When Nb4AuSnB2 in P-6m2 is calculated with DFT-r2SCAN, the interband ε2 (0.5 eV) is 59, the interband ε2 (0.75 eV) is 57, the interband ε2 (1 eV) is 43, the interband ε2 (1.25 eV) is 35, the interband ε2 (1.5 eV) is 24 and the interband ε2 (2 eV) is 17.
We ran DFT-r2SCAN on Sr2Au3Zn2 in Cmcm and found that its interband ε2 (0.5 eV) is 70, its interband ε2 (0.75 eV) is 47, its interband ε2 (1 eV) is 35, its interband ε2 (1.25 eV) is 30, its interband ε2 (1.5 eV) is 24 and its interband ε2 (2 eV) is 13.
We ran DFT-r2SCAN on MgPt5Ga in P4/mmm and found that its interband ε2 (3 eV) is 14 and its interband ε2 (5 eV) is 5.7.
We ran DFT-r2SCAN on LaZnGa6 in P4/mmm and found that its interband ε2 (0.5 eV) is 73, its interband ε2 (0.75 eV) is 44, its interband ε2 (1 eV) is 34, its interband ε2 (1.25 eV) is 30, its interband ε2 (1.5 eV) is 24 and its interband ε2 (2 eV) is 23.
When Ti6CN in P-31c is calculated with DFT-r2SCAN, the interband ε2 (3 eV) is 12 and the interband ε2 (5 eV) is 7.9.
We ran DFT-r2SCAN on Fr2RbZnF6 in Fm-3m and found that its interband ε2 (3 eV) is 0.04 and its interband ε2 (5 eV) is 0.00.
When Mg4Ga2Sn3 in P-1 is calculated with DFT-r2SCAN, the interband ε2 (0.5 eV) is 121, the interband ε2 (0.75 eV) is 48, the interband ε2 (1 eV) is 34, the interband ε2 (1.25 eV) is 28, the interband ε2 (1.5 eV) is 21 and the interband ε2 (2 eV) is 15.
We ran DFT-r2SCAN on dititanium carbide (Ti2C) in P-3m1 and found that its interband ε2 (3 eV) is 14 and its interband ε2 (5 eV) is 7.4.
When Hf6NbIn5 in Cmmm is calculated with DFT-r2SCAN, the interband ε2 (3 eV) is 16 and the interband ε2 (5 eV) is 9.6.
We ran r²SCAN+rVV10 on TiTe2 in R-3m and found that its interband ε2 (3 eV) is 11 and its interband ε2 (5 eV) is 4.0.
When La2Cu in I4/mmm is calculated with DFT-r2SCAN, the interband ε2 (3 eV) is 8.8 and the interband ε2 (5 eV) is 5.7.
When Y3Se2 in P-3m1 is calculated with r²SCAN+rVV10, the interband ε2 (3 eV) is 2.9 and the interband ε2 (5 eV) is 5.7.
When La2PtZn3Ge4 in P-4m2 is calculated with DFT-r2SCAN, the interband ε2 (3 eV) is 14 and the interband ε2 (5 eV) is 9.0.
When PaFeAsN in P4/nmm is calculated with DFT-r2SCAN, the interband ε2 (3 eV) is 11 and the interband ε2 (5 eV) is 9.4.
We ran DFT-r2SCAN on Sr2PdPt2 in Immm and found that its interband ε2 (3 eV) is 9.5 and its interband ε2 (5 eV) is 6.4.
When Tm6Ni2Sn in Immm is calculated with DFT-r2SCAN, the interband ε2 (3 eV) is 13 and the interband ε2 (5 eV) is 6.1.